Calculated properties

C4H6O2Te2 (P-1); rVV10; energy of formation -0.32 eV/atom
La2Pd3Sn5 (Ibam); r2SCAN; resistivity times mean free path along worst axis 44.7 ×10⁻¹⁶ Ω m²
zirconium carbosulfide MAX phase (P63/mmc, No. 194), -1.5% biaxial strain in the (10-10) plane; PBEsol; electron-phonon coupling constant λ 0.144; electrons' mean free path at 300 K 21.91 nm
Y2NbIr3 (P63/mmc); TM; density of states within about 0.4 eV of the Fermi level 0.676 states/eV per atom
K2UF6 (P-62m), Ca substituting for K, 25% Ca; AM05+U; net spin moment of the cell 5 μB; largest spin moment on one atom 2.502 μB
zirconium diboride/gallium nitride (0001) Schottky contact; r2SCAN with HSE06 band edges (remark: this method failed its lab check); electron barrier 1.80 eV; hole barrier 1.35 eV
Ta5As4 (I4/m, No. 87); r2SCAN; shear modulus 79.6 GPa; Young's modulus 200 GPa; Poisson ratio 0.26; density 12 g/cm³; hydrostatic bulk modulus 137 GPa; universal anisotropy index 0.50
LiCo2Ge (Fm-3m, No. 225); the RPA on formation and cohesion (on r2SCAN's orbitals); cohesive energy by the RPA 3.58 eV per atom